Computed values

YCo2Si (space group Cmcm) was studied in DFT (r2SCAN), where its volume of the conventional unit cell equals 246.9 Å³, its number of atoms in the cell equals 16 and its volume per atom equals 15.43 Å³. Cs2NaYCl6 (space group Fm-3m) was studied in DFT (PBEsol), where its volume of the conventional unit cell equals 1200 Å³ and its number of atoms in the cell equals 40. Within SCAN, AlHfC2 (space group P4/mmm) is found to have a volume of the conventional unit cell of 44.97 Å³, a number of atoms in the cell of 4 and a volume per atom of 11.24 Å³. Hg6STe5 (space group C222) was studied in DFT (r2SCAN), where its volume of the conventional unit cell (24 atoms) equals 810.4 Å³. TiHf2C3 (space group Immm) was studied in DFT (PBEsol), where its volume of the conventional unit cell (Z = 2) equals 138.0 Å³. Within DFT (PBE), SnNi2Sc2Te (space group P-4m2) is found to have a volume of the conventional unit cell (6 atoms) of 115.3 Å³. CdZr2C (space group P63/mmc) was studied in optB86b-vdW, where its volume of the conventional unit cell (8 atoms) equals 145.0 Å³. PdPt2IrSi4 (space group Pm) was studied in DFT (r2SCAN), where its volume of the conventional unit cell (Z = 1) equals 118.3 Å³. Mn2YO6 (space group P-31m) was studied in r2SCAN+U, where its volume of the conventional unit cell (9 atoms) equals 101.6 Å³ and its volume per atom equals 11.29 Å³. Within r2SCAN+rVV10, NiTe (space group R-3m) is found to have a volume of the conventional unit cell (hexagonal axes) of 251.8 Å³ and a number of formula units Z of 6. Pb3Sn3SSe5 (space group P3m1) was studied in hybrid DFT (HSE06), where its volume of the conventional unit cell (12 atoms) equals 335.6 Å³ and its volume per atom equals 27.96 Å³. Within DFT (r2SCAN), W2MoN6 (space group C222) is found to have a volume of the conventional unit cell (Z = 2) of 372.1 Å³. Within hybrid DFT (HSE06), TaSnK2O6 (space group Fm-3m) is found to have a volume of the conventional unit cell (Z = 4) of 525.8 Å³ and a volume per atom of 13.14 Å³. Within MS-B86bl, PtZr3Hf3Sb2 (space group P-62m) is found to have a volume of the conventional unit cell of 192.5 Å³ and a number of atoms in the cell of 9. BaHfV2O8 (space group P-3m1) was studied in CHGNet 0.3.0 (machine-learned potential), where its volume of the conventional unit cell equals 208.4 Å³, its number of atoms in the cell equals 12 and its volume per atom equals 17.36 Å³. Within vdW-DF-cx, PbSn4GeSi2 (space group I-4) is found to have a volume of the conventional unit cell of 483.0 Å³ and a number of formula units Z of 2.